Calculated properties

compound & space group & theory & mean Bader basin volume (Ba) [Å³] & mean Bader basin volume (Sr) [Å³] & mean Bader basin volume (Bi) [Å³] & mean Bader basin volume (O) [Å³] \\
\hline
Ba2SrBiO6 & P2_1/c & r²SCAN & 24.6 & 16.0 & 12.3 & 15.9 \\